Calculated properties

[r2SCAN shifted to the HSE06 gap] ZrNF [R-3m]: refractive index in the long-wavelength limit = 2.33, ε∞ = 5.42, real refractive index (589 nm) = 2.41, Δn(λ → ∞) = 0.143, optical birefringence at 589 nm = 0.162, Abbe number = 22
[r2SCAN shifted to the HSE06 gap] Ba9Sc2Si6O24 [R-3]: refractive index in the long-wavelength limit = 1.78, ε∞ = 3.16, real refractive index (589 nm) = 1.80, Δn(λ → ∞) = 0.010, optical birefringence at 589 nm = 0.011, Abbe number = 54
[r2SCAN shifted to the HSE06 gap with spin–orbit coupling] TlPb3Br7 [C2/m, No. 12]: refractive index in the long-wavelength limit = 2.36, ε∞ = 5.57, real refractive index (589 nm) = 2.56, Δn(λ → ∞) = 0.141, optical birefringence at 589 nm = 0.220, Abbe number = 7.7
[r2SCAN shifted to the HSE06 gap] Cs2SrP2O7 [C2/c, No. 15]: refractive index in the long-wavelength limit = 1.62, ε∞ = 2.64, real refractive index (589 nm) = 1.64, Δn(λ → ∞) = 0.030, optical birefringence at 589 nm = 0.032, Abbe number = 72